Computed values

Task: estimate the DFT (r2SCAN) result for monoclinic BiRhTe (space group P21/c).
Answer: interband ε2 (3 eV) 19 and interband ε2 (5 eV) 6.9

Q: What does DFT (r2SCAN) give for ScHfNiRu (space group F-43m)?
A: The interband ε2 (3 eV) is 13 and the interband ε2 (5 eV) is 13.

Q: What does DFT (r2SCAN) give for NiAgIn4 (space group P4/mmm)?
A: The interband ε2 (0.5 eV) is 73, the interband ε2 (0.75 eV) is 41, the interband ε2 (1 eV) is 21, the interband ε2 (1.25 eV) is 15, the interband ε2 (1.5 eV) is 15 and the interband ε2 (2 eV) is 30.

Task: estimate the DFT (r2SCAN) result for hexagonal Ca2YMg6 (space group P6/mmm).
Answer: interband ε2 (3 eV) 5.5 and interband ε2 (5 eV) 3.1

Task: estimate the DFT (r2SCAN) result for monoclinic PtIn2 (space group C2/m).
Answer: interband ε2 (3 eV) 14 and interband ε2 (5 eV) 6.8

Task: estimate the DFT (r2SCAN) result for TiNiPd3 (space group C2/m).
Answer: interband ε2 (0.5 eV) 82, interband ε2 (0.75 eV) 53, interband ε2 (1 eV) 40, interband ε2 (1.25 eV) 37, interband ε2 (1.5 eV) 36 and interband ε2 (2 eV) 33

Q: What does DFT (r2SCAN) give for rhombohedral SrSn3 (space group R-3m)?
A: The interband ε2 (3 eV) is 11 and the interband ε2 (5 eV) is 5.4.

Task: estimate the DFT (r2SCAN) result for monoclinic Ag8Au2Sn (space group C2/m).
Answer: interband ε2 (0.5 eV) 118, interband ε2 (0.75 eV) 61, interband ε2 (1 eV) 37, interband ε2 (1.25 eV) 23, interband ε2 (1.5 eV) 14 and interband ε2 (2 eV) 7.5

Task: estimate the DFT (r2SCAN) result for orthorhombic Ca3Pd4Ge4 (space group Immm).
Answer: interband ε2 (0.5 eV) 47, interband ε2 (0.75 eV) 50, interband ε2 (1 eV) 30, interband ε2 (1.25 eV) 25, interband ε2 (1.5 eV) 18 and interband ε2 (2 eV) 9.1

Task: estimate the DFT (r2SCAN) result for HfTaB2 (space group Amm2).
Answer: interband ε2 (3 eV) 13 and interband ε2 (5 eV) 12

Q: What does DFT (r2SCAN) give for Zr2FeCo (space group Fm-3m)?
A: The interband ε2 (3 eV) is 17 and the interband ε2 (5 eV) is 12.

Task: estimate the DFT (r2SCAN) result for tetragonal tantalum diantimonide (TaSb2) (space group I4/mcm).
Answer: interband ε2 (3 eV) 18 and interband ε2 (5 eV) 16

Q: What does DFT (r2SCAN) give for tetragonal Ti2TaZnC (space group P4/mmm)?
A: The interband ε2 (3 eV) is 15 and the interband ε2 (5 eV) is 8.7.

Task: estimate the DFT (r2SCAN) result for orthorhombic La2Zn2Al (space group Cmmm).
Answer: interband ε2 (0.5 eV) 46, interband ε2 (0.75 eV) 41, interband ε2 (1 eV) 33, interband ε2 (1.25 eV) 27, interband ε2 (1.5 eV) 27 and interband ε2 (2 eV) 20

Q: What does DFT (r2SCAN) give for orthorhombic Sc3PtAg2 (space group Cmmm)?
A: The interband ε2 (3 eV) is 7.1 and the interband ε2 (5 eV) is 8.3.

Task: estimate the DFT (r2SCAN) result for cubic ScZrIrPt (space group F-43m).
Answer: interband ε2 (0.5 eV) 103, interband ε2 (0.75 eV) 28, interband ε2 (1 eV) 17, interband ε2 (1.25 eV) 17, interband ε2 (1.5 eV) 16 and interband ε2 (2 eV) 5.7

Task: estimate the DFT (r2SCAN) result for orthorhombic AcMg2Ag (space group Cmcm).
Answer: interband ε2 (0.5 eV) 65, interband ε2 (0.75 eV) 49, interband ε2 (1 eV) 34, interband ε2 (1.25 eV) 33, interband ε2 (1.5 eV) 31 and interband ε2 (2 eV) 22

Q: What does DFT (r2SCAN) give for CaPd2Al3 (space group P6/mmm)?
A: The interband ε2 (3 eV) is 7.1 and the interband ε2 (5 eV) is 6.0.

Task: estimate the r2SCAN+rVV10 result for cubic Ba3GaO (space group Pm-3m).
Answer: interband ε2 (0.5 eV) 23, interband ε2 (0.75 eV) 10, interband ε2 (1 eV) 10, interband ε2 (1.25 eV) 9.9, interband ε2 (1.5 eV) 9.9 and interband ε2 (2 eV) 9.4

Task: estimate the DFT (r2SCAN) result for tetragonal Sc2PdPt9 (space group P4/mmm).
Answer: interband ε2 (3 eV) 17 and interband ε2 (5 eV) 8.2

Q: What does DFT (r2SCAN) give for tetragonal Nb2Co2Al (space group P4/mbm)?
A: The interband ε2 (3 eV) is 23 and the interband ε2 (5 eV) is 11.

Task: estimate the DFT (r2SCAN) result for rhombohedral Sc8P3Te3Se (space group R-3m).
Answer: interband ε2 (3 eV) 9.2 and interband ε2 (5 eV) 8.2

Task: estimate the DFT (r2SCAN) result for tetragonal Sc2AuSi2 (space group P4/mbm).
Answer: interband ε2 (3 eV) 15 and interband ε2 (5 eV) 11

Task: estimate the DFT (r2SCAN) result for rhombohedral TaMo6 (space group R-3).
Answer: interband ε2 (3 eV) 23 and interband ε2 (5 eV) 19